Calculations on CaPdZnGa [R3m] with DFT (r2SCAN) yield a free-carrier plasma energy without interband screening of 5.69 eV, a lowest of the three principal unscreened plasma energies of 3.16 eV, an energy of the lowest-lying plasmon of 12.16 eV, a plasmonic FOM (−Re ε/Im ε) at 633 nm of 1.3, an α$_s$ (opaque sample) of 32 % and a VLT (10 nm film) of 51 %.

With r²SCAN+U, we obtain for monoclinic Ge2 Mg1 Mn1 O6 [C2/c, #15] an energy above hull (E$_{hull}$) of 0.0 meV per atom and a theoretical density of 4.68 g/cc.

With r²SCAN+SOC, we obtain for monoclinic Ca2 S5 Sb2 [P2$_1$/c, #14] an intrinsic carrier concentration n$_i$ at T = 900 K of 3.5e+15 cm^-3.

Calculations on Ta3NbAs4O4 [P1] with BEEF-vdW yield a D(E) averaged from about 0.4 eV below to about 0.4 eV above E$_F$ of 0.401 states/eV per atom.

Calculations on tetragonal Ir1 Mn1 Ni6 [P4/mmm, #123] with DFT (r2SCAN) yield a magnetic moment of 1.23 μB/atom.

With DFT (r2SCAN), we obtain for orthorhombic Pd3 Sc1 Sn2 [Cmmm, #65] an imaginary part of the interband dielectric function at 0.5 eV of 78, an imaginary part of the interband dielectric function at 0.75 eV of 56, an imaginary part of the interband dielectric function at 1 eV of 37, an imaginary part of the interband dielectric function at 1.25 eV of 29, an imaginary part of the interband dielectric function at 1.5 eV of 23 and an imaginary part of the interband dielectric function at 2 eV of 15.

Calculations on a vacancy on the C sublattice (V$_\text{C}$) in monoclinic C1 Ho2 N6 Si4 [P2$_1$/c, #14] with r²SCAN with HSE06 band edges (remark: further charges may be stable; 4f levels left out) yield a (4+/2+) charge transition level above the VBM of 0.36 eV, a (4+/2+) charge transition level below the CBM of 4.07 eV, a (2+/+) charge transition level above the VBM of 2.29 eV, a (2+/+) charge transition level below the CBM of 2.13 eV, a (+/0) charge transition level above the VBM of 2.31 eV and a (+/0) charge transition level below the CBM of 2.11 eV.

Calculations on CeS2Br2 [C2/m] with r²SCAN+rVV10 yield a C$_{11}$ of 28.6 GPa, a C$_{12}$ of 17.0 GPa, a C$_{13}$ of 4.7 GPa, a C$_{22}$ of 40.5 GPa, a C$_{23}$ of 10.4 GPa and a C$_{33}$ of 20.3 GPa.

Calculations on rhombohedral N12 Pa6 U1 [R$\bar{3}$, #148] with r²SCAN shifted to the HSE06 gap yield a long-wavelength index of refraction of 2.93, an electronic contribution to the dielectric constant of 8.61, a n(589 nm) of 3.17, a static electronic birefringence of 0.047, a Δn at 589 nm of 0.056 and an Abbe number (ν$_d$) of 9.6.

Calculations on tetragonal Ga5 Sn4 [I4/mmm, #139] with DFT (r2SCAN) yield a number of electrons in occupied 4s states per Ga atom of 1.4, an occupied Ga 4s band centre relative to E$_F$ of -5.06 eV, a number of electrons in occupied 4p states per Ga atom of 1.7, an occupied Ga 4p band centre relative to E$_F$ of -4.25 eV, a number of electrons in occupied 5s states per Sn atom of 1.6 and an occupied Sn 5s band centre relative to E$_F$ of -6.45 eV.

Calculations on the P6$_3$/mmc MoS$_2$(0001)/P4$_2$/mnm ZnF$_2$(101) heterointerface with r²SCAN+rVV10 with HSE06 band edges yield a band offset VBM(film) − VBM(substrate) of 3.94 eV and a band offset CBM(film) − CBM(substrate) of -0.771 eV.

Calculations on trigonal P1 Pd2 Te3 [P$\bar{3}$m1, #164] with TM yield a D(E) averaged from about 0.4 eV below to about 0.4 eV above E$_F$ of 0.409 states/eV per atom.

Calculations on monoclinic Ge2 K1 Pt2 [C2/c, #15] with DFT (r2SCAN) yield a theoretical density of 8.36 g/cc, a decomposition energy ΔE$_d$ (compound minus competing phases) of -22 meV per atom, an energy of cohesion of 4.52 eV per atom and a density of states at the Fermi level of 0.31 per eV per atom.

With r²SCAN+U, we obtain for monoclinic Cr1 Li4 O6 Sc1 [C2, #5] a magnetisation μ$_{0M}$ of 0.11 T.

Calculations on Ca3IrIn3Ge2 [P-62m] with PET-OMAD-S (machine-learned potential) yield a bulk elastic modulus of 64 GPa.

With DFT (r2SCAN), we obtain for tetragonal Hf2 N1 [P4$_2$/mnm, #136] a density of states at the Fermi energy including spin-orbit interaction of 0.41 per eV per atom and a cohesive energy including spin-orbit coupling of 6.96 eV per atom.

With DFT (r2SCAN), we obtain for rhombohedral Al3 Ir1 Mg2 [R$\bar{3}$m, #166] a real part of the dielectric function at 633 nm of -7.3 and an imaginary part of the relative permittivity at 633 nm of 27.

With hybrid DFT (HSE06), we obtain for InCu2Sn4 [R-3m] (+2% biaxial strain in the (11-20) plane) a lowest zone-centre optic mode frequency (negative when imaginary) of 48.57 cm-1.

With r²SCAN+rVV10, we obtain for tetragonal Ba7 Bi2 O2 Pd1 [I4/mmm, #139] a modulus of the oxygen nuclear quadrupole coupling e²Qq/h of 1.46 MHz and a frequency of the uppermost O NQR line of 0.438 MHz.

Calculations on Na3Pd5F12 [C2/m] with DFT (r2SCAN) yield a mean Bader basin volume V$_{Bader}$ of Na of 8.5 Å^3, a mean Bader basin volume V$_{Bader}$ of Pd of 17.8 Å^3 and a mean Bader basin volume V$_{Bader}$ of F of 14.2 Å^3.

With DFT (r2SCAN), we obtain for monoclinic Al1 F6 Na3 [P2$_1$/c, #14] a maximum polar LO phonon wavenumber of 683 cm-1.

Calculations on rhombohedral Ba2 Hf1 N6 P2 [R$\bar{3}$m, #166] with DFT (r2SCAN) yield a modulus of the nitrogen nuclear quadrupole coupling e²Qq/h of 2.00 MHz and a frequency of the uppermost N NQR line of 1.62 MHz.

Calculations on monoclinic Li2 Na3 O5 Sb1 [C2/m, #12] with DFT (r2SCAN) yield a mean atoms-in-molecules (AIM) charge on Na of 0.85 e, a mean atoms-in-molecules (AIM) charge on Li of 0.90 e, a mean atoms-in-molecules (AIM) charge on Sb of 2.98 e and a mean atoms-in-molecules (AIM) charge on O of -1.46 e.

With DD-RSH-CAM, we obtain for a H interstitial defect (H$_\text{i}$) in trigonal F1 Rh1 S1 [P3m1, #156] a (+/0) charge transition level above the VBM of 1.97 eV, a (+/0) charge transition level below the CBM of 0.41 eV, a (0/-) charge transition level above the VBM of 2.36 eV and a (0/-) charge transition level below the CBM of 0.02 eV.